Simulation summary

1. tetragonal barium hafnium oxide (Ba₂HfO₄) in I4/mmm: DFT-PBE static dielectric constant 30.3